At the r2SCAN level, PtCo$_8$ [I4/mmm] shows a magnetic moment of 15.10 μB/formula unit.

At the RPBE level, red bronze KMo$_3$O$_9$ shows a magnetic moment of 0.00 μB per formula unit.

According to WC, GaFeO3 [R-3] has a total spin moment per formula unit of 0.00 μB.

According to r2SCAN, V5GeSi2 [I4/mcm] has a total spin moment per formula unit of 0.00 μB.